Computed values

1. orthorhombic In<sub>6</sub>Sr<sub>5</sub>Ba [Cmmm]: r2SCAN states at the Fermi level 0.50 per eV per atom